DFT results

With hybrid DFT (HSE06), we obtain for a silver vacancy in BaAgSF (No. 129) a transition level above valence band (0/-1) of 0.07 eV and a transition level below conduction band (0/-1) of 2.45 eV. Calculations on a sulfur antisite on the cadmium site in Mg₄CdS₅ (No. 119) with hybrid DFT (HSE06) yield a transition level above valence band (+2/+1) of 0.35 eV, a transition level below conduction band (+2/+1) of 3.39 eV, a transition level above valence band (+1/0) of 1.08 eV, a transition level below conduction band (+1/0) of 2.66 eV, a transition level above valence band (0/-1) of 2.30 eV and a transition level below conduction band (0/-1) of 1.44 eV. With r2SCAN with HSE06 band edges, we obtain for a gallium vacancy in CuAuGa₂O₄ (No. 187) a transition level above valence band (0/-1) of 0.06 eV, a transition level below conduction band (0/-1) of 1.43 eV, a transition level above valence band (-1/-2) of 0.23 eV, a transition level below conduction band (-1/-2) of 1.26 eV, a transition level above valence band (-2/-3) of 0.60 eV and a transition level below conduction band (-2/-3) of 0.90 eV. With hybrid DFT (HSE06), we obtain for interstitial H in LiMg2RuH7 (P63/mmc) a transition level above valence band (+1/-1) of 3.04 eV and a transition level below conduction band (+1/-1) of 1.50 eV. With hybrid DFT (HSE06), we obtain for Al on Ge's site in Ag4HgGe2S7 (Cc) (site 4a at 0.35 0.33 0.78) a transition level above valence band (+1/0) of 0.04 eV, a transition level below conduction band (+1/0) of 1.58 eV, a transition level above valence band (0/-1) of 0.09 eV and a transition level below conduction band (0/-1) of 1.53 eV. With DD-RSH-CAM, we obtain for a tin dopant on a bismuth site in monoclinic Ba₂BiSbO₆ a transition level above valence band (+1/-1) of 2.51 eV and a transition level below conduction band (+1/-1) of 0.98 eV. Calculations on a native sulfur interstitial in defect chalcopyrite ZnGa₂S₄ with hybrid DFT (HSE06) yield a transition level above valence band (+2/0) of 0.86 eV, a transition level below conduction band (+2/0) of 2.69 eV, a transition level above valence band (0/-2) of 3.35 eV and a transition level below conduction band (0/-2) of 0.20 eV. Calculations on a hafnium antisite on the yttrium site in Y₂Hf₂O₅Se₂ (No. 139) with hybrid DFT (HSE06) (remark: further charges may be stable) yield a transition level above valence band (+1/0) of 2.66 eV and a transition level below conduction band (+1/0) of 0.44 eV. With hybrid DFT (HSE06), we obtain for an oxygen vacancy in a-Al₂MgO₄ (average over sites) (remark: this method failed its lab check; a learned potential made the glass) a transition level above valence band (0/-2) of 5.25 eV and a transition level below conduction band (0/-2) of -0.08 eV. With PBE0, we obtain for Ge on Y's site next to interstitial O in cubic Y2O3 (Ia-3) (remark: Ge_Y–O_i(-1) is lower with its parts further apart) a transition level above valence band (+1/-1) of 2.47 eV and a transition level above valence band (-1/-3) of 4.36 eV. Calculations on the aluminum–yttrium complex (Al_Hf–Y_Hf) in HfO₂ (No. 29) with DFT (r2SCAN) (remark: the host may rearrange around Al_Hf–Y_Hf(+2); the host may rearrange around Al_Hf–Y_Hf(+1)) yield a transition level above valence band (+2/+1) of -0.17 eV. With r2SCAN+rVV10 with HSE06 band edges, we obtain for Se vacancy in HgCd3Se4 (Pmn21) (site 2a at 0 0.83 0.13) (remark: further charges may be stable) a transition level above valence band (+2/0) of 0.57 eV and a transition level below conduction band (+2/0) of 0.57 eV. With hybrid DFT (HSE06), we obtain for a silver vacancy in chalcopyrite AgAlSe₂ (No. 122) a transition level above valence band (0/-1) of 0.12 eV and a transition level below conduction band (0/-1) of 2.19 eV. Calculations on a scandium dopant on a magnesium site in Mg₃As₂ (No. 206) with hybrid DFT (HSE06) (remark: further charges may be stable) yield a transition level above valence band (+1/0) of 2.02 eV and a transition level below conduction band (+1/0) of 0.03 eV. Calculations on an interstitial hydrogen atom in orthorhombic SiS₂ (No. 72) with hybrid DFT (HSE06) yield a transition level above valence band (+1/-1) of 2.25 eV and a transition level below conduction band (+1/-1) of 1.59 eV. Calculations on N on O's site next to Y on Al's site in alpha-Al2O3 (R-3c) with PBE0 (remark: N_O–Y_Al(+4) may not be converged; the host may rearrange around N_O–Y_Al(+3); the host may rearrange around N_O–Y_Al(+4)) yield a transition level above valence band (+4/+3) of 0.84 eV. With hybrid DFT (HSE06), we obtain for a cadmium vacancy in HgCdS₂ (No. 33) a transition level above valence band (+4/+2) of 0.24 eV, a transition level below conduction band (+4/+2) of 1.08 eV, a transition level above valence band (+2/0) of 0.67 eV, a transition level below conduction band (+2/0) of 0.65 eV, a transition level above valence band (0/-2) of 0.94 eV and a transition level below conduction band (0/-2) of 0.38 eV. Calculations on a sulfur dopant on a fluorine site in Mg₂(SeO₃)F₂ (No. 62) with r2SCAN with HSE06 band edges yield a transition level above valence band (+3/+2) of 0.88 eV, a transition level below conduction band (+3/+2) of 5.93 eV, a transition level above valence band (+2/+1) of 1.37 eV, a transition level below conduction band (+2/+1) of 5.44 eV, a transition level above valence band (0/-1) of 3.74 eV and a transition level below conduction band (0/-1) of 3.06 eV. Calculations on a fluorine dopant on a sulfur site in CsPrS₂ (No. 166) with r2SCAN+rVV10 with HSE06 band edges (remark: further charges may be stable; 4f levels left out) yield a transition level above valence band (+1/0) of 2.96 eV and a transition level below conduction band (+1/0) of 0.04 eV. With r2SCAN with HSE06 band edges, we obtain for Ti vacancy in In2Ti2O7 (C2/m) (remark: further charges may be stable) a transition level above valence band (+3/+2) of 1.37 eV, a transition level below conduction band (+3/+2) of 3.50 eV, a transition level above valence band (+2/+1) of 1.44 eV, a transition level below conduction band (+2/+1) of 3.43 eV, a transition level above valence band (+1/0) of 2.22 eV and a transition level below conduction band (+1/0) of 2.64 eV. With DD-RSH-CAM, we obtain for interstitial O in hexagonal La2O3 (P-3m1) a transition level above valence band (+2/+1) of 0.97 eV, a transition level below conduction band (+2/+1) of 5.33 eV, a transition level above valence band (+1/0) of 1.35 eV, a transition level below conduction band (+1/0) of 4.95 eV, a transition level above valence band (0/-2) of 3.12 eV and a transition level below conduction band (0/-2) of 3.18 eV. Calculations on a magnesium dopant on an indium site in AgIn₂SbTe₂ (No. 36) with r2SCAN+rVV10 with HSE06 band edges yield a transition level above valence band (0/-1) of 0.07 eV and a transition level below conduction band (0/-1) of 0.40 eV. With hybrid DFT (HSE06), we obtain for Cd vacancy in CdS (P63mc) (site 2b at 1/3 2/3 0.83) a transition level above valence band (+2/0) of 0.81 eV, a transition level below conduction band (+2/0) of 1.36 eV, a transition level above valence band (0/-2) of 1.08 eV and a transition level below conduction band (0/-2) of 1.09 eV. Calculations on Se on As's site in Sr3Si2As4 (C2/c) (site 8f at 0.24 0.43 0.25) with r2SCAN+rVV10 with HSE06 band edges yield a transition level above valence band (+1/0) of 1.47 eV and a transition level below conduction band (+1/0) of 0.03 eV. Calculations on the fluorine–yttrium complex (F_O–Y_Zr) in monoclinic ZrO₂ (No. 14) with PBE0 yield a transition level above valence band (+1/0) of 0.65 eV and a transition level above valence band (0/-1) of 5.58 eV. With hybrid DFT (HSE06), we obtain for a vanadium dopant on a tungsten site in Ba₂CaWO₆ (No. 87) (remark: further charges may be stable) a transition level above valence band (+1/-1) of 1.58 eV, a transition level below conduction band (+1/-1) of 2.75 eV, a transition level above valence band (-1/-2) of 3.16 eV and a transition level below conduction band (-1/-2) of 1.16 eV. With hybrid DFT (HSE06), we obtain for a fluorine dopant on a nitrogen site in wurtzite GaN a transition level above valence band (+2/0) of 2.68 eV and a transition level below conduction band (+2/0) of 0.51 eV. Calculations on a chlorine dopant on an oxygen site in Ca₃Al₂O₆ (No. 139) (Wyck. 4e, frac. coords [0, 0, 0.3]) with r2SCAN with HSE06 band edges yield a transition level above valence band (+1/0) of 3.08 eV, a transition level below conduction band (+1/0) of 1.13 eV, a transition level above valence band (0/-1) of 3.59 eV and a transition level below conduction band (0/-1) of 0.62 eV. Calculations on an interstitial hydrogen atom in 3R β-CuSCN (No. 160) with hybrid DFT (HSE06) yield a transition level above valence band (+1/0) of 0.33 eV, a transition level below conduction band (+1/0) of 3.09 eV, a transition level above valence band (0/-1) of 1.07 eV and a transition level below conduction band (0/-1) of 2.36 eV. With r2SCAN+rVV10 with HSE06 band edges, we obtain for a copper antisite on the indium site in CuIn₃P₂Te₂ (No. 115) (1d site at (0, 0, 0.5)) (remark: further charges may be stable) a transition level above valence band (0/-1) of 0.04 eV, a transition level below conduction band (0/-1) of 0.76 eV, a transition level above valence band (-1/-2) of 0.17 eV and a transition level below conduction band (-1/-2) of 0.63 eV. Calculations on N on S's site in CaLaGa3S7 (P21) (site 2a at 0.3 0.62 0.73) with DD-RSH-CAM (remark: further charges may be stable) yield a transition level above valence band (+1/0) of 0.68 eV, a transition level below conduction band (+1/0) of 3.27 eV, a transition level above valence band (0/-1) of 0.81 eV and a transition level below conduction band (0/-1) of 3.14 eV. Calculations on a native yttrium interstitial in pyrochlore Y₂Ge₂O₇ with hybrid DFT (HSE06) (remark: further charges may be stable) yield a transition level above valence band (+3/+2) of 3.12 eV, a transition level below conduction band (+3/+2) of 2.07 eV, a transition level above valence band (+2/+1) of 3.69 eV, a transition level below conduction band (+2/+1) of 1.50 eV, a transition level above valence band (+1/0) of 5.17 eV and a transition level below conduction band (+1/0) of 0.02 eV.